Crystal, Functional, Remark, Result
P43212 SiO2(101) on Fm-3m MgSe(100), r2SCAN+rVV10, -, work per unit area to separate the interface into two free surfaces 1.41 J m⁻²; shortest nearest-neighbor distance across the interface 1.85 angstrom; dipole potential step across the interface 1.06 eV
Pm-3m PrCd(100) on Fm-3m CaO(100), r2SCAN+rVV10, this method failed a lab check: work of separation, work per unit area to separate the interface into two free surfaces 0.724 J m⁻²
"cubic CuI (100)/CsCl-type TlCl (100) stack, lattice match 2", r2SCAN+rVV10, -, work per unit area to separate the interface into two free surfaces 0.154 J m⁻²; shortest nearest-neighbor distance across the interface 3.65 angstrom; dipole potential step across the interface -0.0280 eV
B2 TbMg (100)/wurtz-stannite Cu2CdSiS4 (010) stack, r2SCAN+rVV10, this method failed a lab check: work of separation, work per unit area to separate the interface into two free surfaces 2.89 J m⁻²
I-42d MgGeAs2(100) on P63/mmc Sc2O2S(0001), r2SCAN+rVV10, -, work per unit area to separate the interface into two free surfaces 0.65 J m⁻²; shortest nearest-neighbor distance across the interface 1.91 angstrom; dipole potential step across the interface 0.35 eV
α-Pt2Si (101)/cubic AlP (110) stack, r2SCAN+rVV10, this method failed a lab check: work of separation, work per unit area to separate the interface into two free surfaces 1.72 J m⁻²
tetragonal Ti5Si4 (001)/fcc Co (100) stack, r2SCAN+rVV10, -, work per unit area to separate the interface into two free surfaces 4.04 J m⁻²; shortest nearest-neighbor distance across the interface 2.28 angstrom; ΔΦ (Ti5Si4 relative to Co) -0.01 eV
cubic ZnS (100)/orthorhombic Sr2Sn (001) stack, r2SCAN+rVV10, -, work per unit area to separate the interface into two free surfaces 1.36 J m⁻²; shortest nearest-neighbor distance across the interface 2.53 angstrom; dipole potential step across the interface 1.65 eV
tetragonal Cu2CdSnS4 (001)/tetragonal AgLaOS (001) stack, r2SCAN+rVV10, -, work per unit area to separate the interface into two free surfaces 1.12 J m⁻²; shortest nearest-neighbor distance across the interface 2.30 angstrom; dipole potential step across the interface 0.176 eV
B2 YAg (100)/cubic LaRu2 (100) stack, r2SCAN+rVV10, -, work per unit area to separate the interface into two free surfaces 3.00 J m⁻²; shortest nearest-neighbor distance across the interface 2.53 angstrom; ΔΦ (YAg relative to LaRu2) -0.40 eV
cubic HfN (100)/orthorhombic AuSn4 (010) stack, r2SCAN+rVV10, -, work per unit area to separate the interface into two free surfaces 1.51 J m⁻²; shortest nearest-neighbor distance across the interface 2.46 angstrom; ΔΦ (HfN relative to AuSn4) -2.15 eV
tetragonal NbP (103)/orthorhombic Nb2B3 (010) stack, r2SCAN+rVV10, -, work per unit area to separate the interface into two free surfaces 4.21 J m⁻²; shortest nearest-neighbor distance across the interface 2.42 angstrom; ΔΦ (NbP relative to Nb2B3) 0.82 eV
orthorhombic PtSi (011)/orthorhombic BaMgF4 (010) stack, r2SCAN+rVV10, this method failed a lab check: work of separation, work per unit area to separate the interface into two free surfaces 0.51 J m⁻²
rock-salt TbAs (100)/cubic CaO (100) stack, r2SCAN+rVV10, this method failed a lab check: work of separation, work per unit area to separate the interface into two free surfaces 0.676 J m⁻²
rhombohedral MgTiO3 (01-12)/monoclinic Nb2O5 (100) stack, r2SCAN+rVV10, -, work per unit area to separate the interface into two free surfaces 2.64 J m⁻²; shortest nearest-neighbor distance across the interface 1.90 angstrom; dipole potential step across the interface -1.62 eV
hexagonal Ti (10-11)/cubic In2O3 (110) stack, r2SCAN+rVV10, this method failed a lab check: work of separation, work per unit area to separate the interface into two free surfaces 5.04 J m⁻²
cubic CsF (100)/cubic InAs (100) stack, r2SCAN+rVV10, -, work per unit area to separate the interface into two free surfaces 0.52 J m⁻²; shortest nearest-neighbor distance across the interface 2.25 angstrom; dipole potential step across the interface -2.06 eV
TiO2-terminated BaTiO3 (001) (cubic perovskite structure) covered by Pt (111), r2SCAN+rVV10, this method failed a lab check: a work of adhesion's change between two substrates, "reversible work per unit area to separate the interface into two free surfaces 1.36 J m⁻²; effective work of adhesion min(W_sep, 2γ_metal) 1.36 J m⁻²; contact angle (CA) 111 deg"
rhombohedral TlSbTe2 (0001)/cubic GaAs (111)B stack, r2SCAN+rVV10, -, work per unit area to separate the interface into two free surfaces 0.50 J m⁻²; shortest nearest-neighbor distance across the interface 2.72 angstrom; dipole potential step across the interface -1.23 eV
fcc Pd (111)/ferroelectric orthorhombic ZrO2 (110) stack, r2SCAN+rVV10, this method failed a lab check: work of separation, work per unit area to separate the interface into two free surfaces 1.70 J m⁻²
α-Pt2Si (101)/trigonal CaO2H2 (0001) stack, r2SCAN+rVV10, this method failed a lab check: work of separation, work per unit area to separate the interface into two free surfaces 0.40 J m⁻²
rutile RuO2 (110)/α2-Ti3Al (10-10) stack, r2SCAN+rVV10, -, work per unit area to separate the interface into two free surfaces 6.58 J m⁻²; shortest nearest-neighbor distance across the interface 1.78 angstrom; ΔΦ (RuO2 relative to Ti3Al) 1.95 eV
"Fm-3m PbSe(100) on I-42d MgSiAs2(001), fit 2", r2SCAN+rVV10, -, work per unit area to separate the interface into two free surfaces 0.436 J m⁻²; shortest nearest-neighbor distance across the interface 2.59 angstrom; dipole potential step across the interface -0.895 eV
P63/mmc Hf(10-11) on F-43m SiC(110), r2SCAN+rVV10, this method failed a lab check: work of separation, work per unit area to separate the interface into two free surfaces 4.37 J m⁻²